First-principles data

Calculations on Au2PdSn4 in R-3m, rhombohedral (+3% uniaxial strain along [0001]) with PET-MAD-S 1.6 (machine-learned potential) yield a lowest optical phonon at the zone centre (negative if imaginary) of 31.68 cm⁻¹.

Calculations on Pr2BiO2 in I4/mmm with r²SCAN yield an absorption of a small sphere in water (400 to 700 nm) of 12 μm²/μm³ and an absorption of a small sphere in water (700 to 1350 nm) of 22 μm²/μm³.

Calculations on the orthorhombic RuB2 (110)/trigonal CaZn2As2 (0001) interface, fit 4 with r2SCAN+rVV10 yield a shortest distance across of 2.19 Å and an interface dipole of 1.16 eV.

With r2SCAN+rVV10, we obtain for amorphous Ti50Hf33Al17 oxide (remark: a learned potential made the glass) a Cahill-Pohl minimum thermal conductivity at 300 K of 1.1 W/(m K), a Cahill-Pohl minimum thermal conductivity at high temperature of 1.3 W/(m K), a longitudinal speed of sound of 5.87 km/s and a transverse speed of sound of 3.07 km/s.

With r²SCAN, we obtain for the (110) surface of In3Al5O12 in Ia-3d a surface energy of 2.07 J/m².

Calculations on C10H10N2O3 in P-1, triclinic with r2SCAN+rVV10 shifted to the HSE06 gap yield a refractive index at long wavelengths of 1.90, an electronic permittivity of 3.62, a refractive index at 589 nm of 2.00, a birefringence at long wavelengths of 0.555, a birefringence at 589 nm of 0.686 and a Abbe number of 11.

With r²SCAN, we obtain for Ge4Lu4Mg in Pnma, orthorhombic a bulk modulus of 84 GPa.

Calculations on AlSb4Y3 in P2/m, monoclinic with r2SCAN+rVV10 yield an energy of formation of -1.02 eV per atom.

With r2SCAN+rVV10, we obtain for BaCa2CsSb2 in P4/nmm, tetragonal a calculated band gap of 0.00 eV.

With r2SCAN+rVV10, we obtain for ordered W0.25Mo0.75Se0.5S1.5 in P-6m2, hexagonal (at 300 K) a cubic forces at classical thermal displacements percent of harmonic of 12, a four phonon percent of heat carrying phonons scattering of 3 and a tunnelling percent of conductivity of 0.00.

With r²SCAN, we obtain for FePTa4 in P4/mcc, tetragonal a rms displacement at 298 K (Ta, c) of 0.061 Å, a rms displacement at 298 K (Ta, perpendicular to c) of 0.058 Å, a rms displacement at 298 K (Fe, c) of 0.063 Å, a rms displacement at 298 K (Fe, perpendicular to c) of 0.065 Å, a rms displacement at 298 K (P, c) of 0.063 Å and a rms displacement at 298 K (P, perpendicular to c) of 0.062 Å.

Calculations on FeAlO(PO4) in P21/c with HSE06 yield a sizes of the largest moments within atomic spheres (Fe) of 3.42 μB.

Calculations on ordered SrHf0.25Zr0.75O3 in P-1, triclinic with r²SCAN yield a highest phonon frequency of 794 cm-1, a mean phonon frequency of 300 cm-1, a Debye temperature of the mean phonon frequency of 575 K, a widest phonon gap of 143 cm-1, a zero point energy of 55.8 meV/atom and an isochoric specific heat at 298 K of 0.411 J/(g K).

Calculations on K2Se4TlV in I-42m, tetragonal (at 0.5 GPa) with HSE06 yield a calculated smallest direct gap of 2.186 eV.

Calculations on IrMo5Nb6 in Immm, orthorhombic with PBEsol+DMFT at 600 K with a fixed double counting, paramagnetic yield a paramagnet's gap by DMFT of 0.0 eV, a mass enhancement by DMFT of 1.08, an electronic heat capacity coefficient γ by DMFT, per formula unit of 17.1 mJ/(mol K²), a largest instantaneous local moment along one axis by DMFT of 1.74 μB and a paramagnet's largest lasting local moment along one axis by DMFT of 0.10 μB.

Calculations on interstitial vanadium in LaO9V3 in P2_1/m, monoclinic (in the growth that favours it most) with r2SCAN with HSE06 band edges (remark: further charges may be stable) yield a formation energy with Fermi level at valence band top (charge +5) of -8.21 eV, a formation energy with Fermi level at valence band top (charge +4) of -6.74 eV, a formation energy with Fermi level at valence band top (charge +3) of -4.89 eV, a formation energy with Fermi level at valence band top (charge +2) of -2.73 eV, a formation energy with Fermi level at valence band top (charge +1) of 0.26 eV and a formation energy with Fermi level at valence band top (charge 0) of 3.16 eV.

With LDA, we obtain for S2Sb2SnTe2 in R3m, rhombohedral a lowest optical phonon at the zone centre (negative if imaginary) of 36.75 cm⁻¹.

With r2SCAN+rVV10, we obtain for amorphous Ta12.9Hf8.5Zr8.5Al1.6O68.6 (remark: a learned potential made the glass) an electronic dielectric constant of 4.45 and a static dielectric constant of 21.9.

Calculations on Rb2AuNpO6 in I4/mmm with r²SCAN yield an electrons per atom (filled shells, Np 5f) of 3.6, a band centre from the valence band top (filled shells, Np 5f) of -2.63 eV, an electrons per atom (filled shells, O 2p) of 4.7 and a band centre from the valence band top (filled shells, O 2p) of -2.67 eV.

With r²SCAN, we obtain for C on O's site next to C on O's site in alpha-quartz SiO2 in P3221 (remark: C_O–C_O(-4) may not be converged) a binding energy (positive if they attract) (C_O(-2) + C_O(-2) → C_O–C_O(-4)) of -2.27 eV.

Calculations on CCe2N4 in P-3m1, trigonal with r²SCAN yield a highest phonon frequency of 2165 cm-1, a highest longitudinal phonon frequency at gamma of 2165 cm-1, a mean phonon frequency of 434 cm-1, a Debye temperature of the mean phonon frequency of 833 K, a widest phonon gap of 689 cm-1 and a zero point energy of 80.7 meV/atom.

Calculations on Zn_Au in AsAuKRb in Ama2, orthorhombic (1 in 8) with r²SCAN yield a lattice constant a of 6.247 Å, a lattice constant b of 7.810 Å, a lattice constant c of 10.23 Å, a mean distance from the doped site to its 2 nearest neighbours of 2.389 Å and a change in volume per atom of -0.416 %.

With r2SCAN+rVV10 shifted to the HSE06 gap, we obtain for Cl2I4PtRb2 in C2/m, monoclinic a refractive index at long wavelengths of 2.26, an electronic permittivity of 5.11, a refractive index at 589 nm of 2.74, a birefringence at long wavelengths of 0.377, a birefringence at 589 nm of 0.920 and an onset of direct absorption at 1 per μm of 2.03 eV.

With r²SCAN, we obtain for CrRh6Al in P4/mmm a plasma frequency of 4.47 eV, a rms Fermi velocity of 3.60 ×10⁵ m/s, a resistivity times mean free path of 10.1 ×10⁻¹⁶ Ω m², a lowest plasma frequency of 3.70 eV, a highest plasma frequency of 4.81 eV and a resistivity times mean free path along best axis of 9.16 ×10⁻¹⁶ Ω m².